Formula	Space group	Functional	Result
trigonal ordered Ge0.25Si0.75O2	P3_221	DFT (r2SCAN)	Kurtz–Perry effective second-harmonic generation coefficient d_KP 0.42 pm/V; maximum SHG coefficient d for parallel pump and harmonic polarizations 0.60 pm/V; Miller coefficient 0.122 pm/V
batisite (Na2BaTi2Si4O14)	Ima2	DFT (r2SCAN)	Kurtz–Perry effective second-harmonic generation coefficient d_KP 3.99 pm/V; maximum SHG coefficient d for parallel pump and harmonic polarizations 5.83 pm/V; Miller coefficient 0.434 pm/V
trigonal SrCu2GeS4	P3_221	DFT (r2SCAN)	Kurtz–Perry effective second-harmonic generation coefficient d_KP 2.10 pm/V; maximum SHG coefficient d for parallel pump and harmonic polarizations 3.04 pm/V; Miller coefficient 0.010 pm/V
SeS2	C2	DFT (r2SCAN)	Kurtz–Perry effective second-harmonic generation coefficient d_KP 46.3 pm/V; maximum SHG coefficient d for parallel pump and harmonic polarizations 95.6 pm/V; Miller coefficient 0.274 pm/V
rhombohedral ordered Mg0.5Zn0.5Te	R3m	DFT (r2SCAN)	Kurtz–Perry effective second-harmonic generation coefficient d_KP 24.5 pm/V; maximum SHG coefficient d for parallel pump and harmonic polarizations 35.4 pm/V; Miller coefficient 0.162 pm/V
Zr2Se3S	Pmn21	DFT (r2SCAN)	Kurtz–Perry effective second-harmonic generation coefficient d_KP 12.9 pm/V; maximum SHG coefficient d for parallel pump and harmonic polarizations 26.1 pm/V; Miller coefficient 0.020 pm/V
orthorhombic BaB4O7	Pmn2_1	DFT (r2SCAN)	Kurtz–Perry effective second-harmonic generation coefficient d_KP 0.95 pm/V; maximum SHG coefficient d for parallel pump and harmonic polarizations 1.87 pm/V; Miller coefficient 0.094 pm/V
wurtz-stannite Ag2ZnSiS4	-	DFT (r2SCAN)	Kurtz–Perry effective second-harmonic generation coefficient d_KP 6.35 pm/V; maximum SHG coefficient d for parallel pump and harmonic polarizations 14.2 pm/V; Miller coefficient 0.057 pm/V
monoclinic BaAl4Se7	Pc	DFT (r2SCAN)	Kurtz–Perry effective second-harmonic generation coefficient d_KP 7.03 pm/V; maximum SHG coefficient d for parallel pump and harmonic polarizations 11.9 pm/V; Miller coefficient 0.087 pm/V
hexagonal Mo3Se2S4	P-6m2	DFT (r2SCAN)	Kurtz–Perry effective second-harmonic generation coefficient d_KP 4.86 pm/V; maximum SHG coefficient d for parallel pump and harmonic polarizations 7.04 pm/V; Miller coefficient 0.004 pm/V
cubic FeZrTe	F-43m	DFT (r2SCAN)	Kurtz–Perry effective second-harmonic generation coefficient d_KP 38.6 pm/V; maximum SHG coefficient d for parallel pump and harmonic polarizations 52.7 pm/V; optical index n 4.314; Miller coefficient 0.007 pm/V
BaSrAuSb	F-43m	DFT (r2SCAN)	Kurtz–Perry effective second-harmonic generation coefficient d_KP 53.6 pm/V; maximum SHG coefficient d for parallel pump and harmonic polarizations 73.2 pm/V; optical index n 4.064; Miller coefficient 0.014 pm/V
10H-SiC	P3m1	DFT (r2SCAN)	Kurtz–Perry effective second-harmonic generation coefficient d_KP 5.94 pm/V; maximum SHG coefficient d for parallel pump and harmonic polarizations 9.81 pm/V; Miller coefficient 0.034 pm/V
AgCu2NbSe4	P-42m	DFT (r2SCAN)	Kurtz–Perry effective second-harmonic generation coefficient d_KP 6.73 pm/V; maximum SHG coefficient d for parallel pump and harmonic polarizations 9.19 pm/V; Miller coefficient 0.039 pm/V